With r2SCAN+U, we obtain for Li2MnSiO4 [P1] a unit cell volume (16 atoms) of 169.6 Å³ and a volume per atom of 10.60 Å³.
Calculations on Zr2Al3C4 [P6_3/mmc] with r²SCAN yield a conventional cell volume (18 atoms) of 215.8 Å³.
With r²SCAN, we obtain for PtAu2Al6 [P-3m1] a unit-cell volume of 159.9 Å³ and a number of atoms in the cell of 9.
With revPBE+D3(BJ), we obtain for Zn2SSe [Cm] a unit cell volume of 331.0 Å³ and a number of formula units Z of 4.
Calculations on WCoNi2Si8 [P2/m] with SevenNet-l3i5 (machine-learned potential) yield a volume of the conventional unit cell of 167.1 Å³ and a number of atoms in the cell of 12.
With r2SCAN+rVV10, we obtain for SnClI [Pnma] a volume of the conventional unit cell of 379.0 Å³ and a number of formula units Z of 4.
Calculations on ZrCoNi [Cmcm] with HISS yield a unit cell volume (Z = 4) of 164.8 Å³.
With MACE-MPA-0 (machine-learned potential), we obtain for InHBr2 [I4/mcm] a conventional cell volume (Z = 4) of 469.6 Å³.
Calculations on rhombohedral BaTiO3 [R3m] with HSE yield a unit-cell volume (hexagonal axes, 15 atoms) of 194.1 Å³ and a volume per atom of 12.94 Å³.
With GGA-PBE, we obtain for Li2BaSi4 [Ima2] a unit cell volume (56 atoms) of 1302 Å³.
Calculations on YCoF6 [R-3] with r²SCAN (remark: doubtful: two programs disagree under PBEsol) yield a unit cell volume (hexagonal axes) of 355.7 Å³ and a number of atoms in the cell of 24.
With r2SCAN+rVV10, we obtain for W4S2Se5Te [P3m1] a unit cell volume (12 atoms) of 246.4 Å³.